First-principles data

With r2SCAN+U, we obtain for rhombohedral BFO (R3c) a mass per unit volume of 8.29 g/cm^3 and a decomposition energy (negative if stable) of 4 meV atom⁻¹. In experiments on BiFeO3 (R3c), the density is 8.33 g/cm³ (rhombohedral R3c, powder, X-ray density, XRD Rietveld).
With r2SCAN+rVV10, we obtain for a-Sn0.46Ga0.34In0.2Ox (remark: a learned potential made the glass) a dens. of 6.30 g/cm^3.
With r2SCAN, we obtain for WO3 (tungstic oxide) (R3) a mass per unit volume of 5.67 g/cm^3, a decomposition energy (negative if stable) of 30 meV atom⁻¹ and an atomisation energy per atom of 6.41 eV/atom. As measured, WO3 (P21/c) has a cohesive energy of 2439.8 kJ/mol (atomisation enthalpy at 298 K). As measured, WO3 (monoclinic, P21/c) has a density of 7.2 g/cm³.
Calculations on ZnAlCrO4 (P4122) with r2SCAN yield a mass per unit volume of 5.02 g/cm^3, a decomposition energy (negative if stable) of 1 meV atom⁻¹ and an atomisation energy per atom of 5.43 eV/atom.
With r2SCAN, we obtain for Zr2ZnGa5 (I4/mmm) a mass per unit volume of 7.37 g/cm^3, a decomposition energy (negative if stable) of 5 meV atom⁻¹, an atomisation energy per atom of 3.90 eV/atom and a Fermi-level density of states of 0.22 per eV per atom.
Calculations on Fe2RhGa (F-43m) with r2SCAN yield a mass per unit volume of 9.25 g/cm^3.
With r2SCAN+rVV10, we obtain for a-ZnSnOx (Zn:Sn = 78:22) (remark: a learned potential made the glass) a mass density ρm of 6.001 g/cm^3, a Young's modulus E of 106.458 GPa, an average number of nearest neighbors per cation of 4.651, an average bond distance of 2.015 Å and an energy of formation of -1.625 eV/atom.
With r2SCAN, we obtain for TmCuO2 (R-3m) a mass per unit volume of 7.55 g/cm^3 and a decomposition energy (negative if stable) of 26 meV atom⁻¹.
Calculations on La7Pd2Ag2 (Imm2) with r2SCAN yield a mass per unit volume of 6.84 g/cm^3.
Calculations on Mg3Mn2N4 (C2/c) with r2SCAN yield a mass per unit volume of 4.07 g/cm^3, a decomposition energy (negative if stable) of 192 meV atom⁻¹ and an atomisation energy per atom of 4.06 eV/atom.
With SCAN, we obtain for Li9Be2As2O2Cl3 (I4/mmm) a mass per unit volume of 2.60 g/cm^3.
With r2SCAN, we obtain for PuNi3-type GdCo3 a mass per unit volume of 9.33 g/cm^3. Measurements on it find a density of 9.26 g/cm³.